Computed values

Pb3Mn2O6 (R-3c) by PBE+U -> unit cell volume (hexagonal axes, Z = 6) 951.7 Å³, volume per atom 14.42 Å³
Ba2Ta2Nb3O9 (P4/mmm) by r2SCAN -> unit cell volume (Z = 1) 212.5 Å³
Sr5Ta5O17 (Pnnm) by r2SCAN -> unit cell volume (Z = 2) 746.3 Å³
MoRh8 (I4/mmm) by PBEsol -> unit cell volume (18 atoms) 245.8 Å³
La4Zn2Al (R-3m) by r2SCAN -> unit cell volume (hexagonal axes, Z = 3) 607.5 Å³, volume per atom 28.93 Å³
CsBi3Se5 (Pnma) by BEEF-vdW -> unit cell volume (36 atoms) 1261 Å³
Cu2SSe (P-6m2) by PBE -> unit cell volume 64.45 Å³, number of formula units Z 1
Na3SnSiO4(BO3) (P21/m) by r2SCAN -> unit cell volume (Z = 2) 316.7 Å³, volume per atom 12.18 Å³
W2Mn2CS (Pmn21) by PBE (remark: doubtful) -> unit cell volume (12 atoms) 139.7 Å³, volume per atom 11.64 Å³
Y3AlO6 (Cmc21) by r2SCANh -> unit cell volume (Z = 4) 518.8 Å³
CaBe2P2 (P-3m1) by PBEsol -> unit cell volume 78.24 Å³, number of atoms in the cell 5
LaRh2Li4 (I4/mmm) by MACE-MPA-0 (machine-learned potential) -> unit cell volume 232.2 Å³, number of atoms in the cell 14, volume per atom 16.58 Å³
In7Sb (P-6m2) by PBE -> unit cell volume (8 atoms) 223.9 Å³
LuPo (Fm-3m) by PBEsol -> unit cell volume 232.2 Å³, number of formula units Z 4
PtB (Cmcm) by HSE06 -> unit cell volume (8 atoms) 85.18 Å³
Ti2N2O (I4/mmm) by r2SCAN -> unit cell volume (10 atoms) 141.8 Å³, volume per atom 14.18 Å³
PbS (Amm2) by r2SCAN-L -> unit cell volume 368.9 Å³, number of formula units Z 6
CoAuCuIn (F-43m) by LDA -> unit cell volume 225.1 Å³, number of formula units Z 4
GdScO3 (Pnma) by r2SCAN -> unit cell volume 250.0 Å³, number of atoms in the cell 20, volume per atom 12.50 Å³
CaNdZnTaO6 (F-43m) by SevenNet-l3i5 (machine-learned potential) -> unit cell volume (Z = 4) 512.7 Å³
Cr2Co (Fd-3m) by PET-MAD-S 1.6 (machine-learned potential) -> unit cell volume 267.2 Å³, number of formula units Z 8
TiGeO4 (Cmmm) by MACE-MPA-0 (machine-learned potential) -> unit cell volume (12 atoms) 122.5 Å³
Ni4GeSi3 (Pm) by LDA -> unit cell volume 94.12 Å³, number of formula units Z 1
MgAg2GeSe4 (I-4) by PBEsol -> unit cell volume 403.4 Å³, number of formula units Z 2, volume per atom 25.21 Å³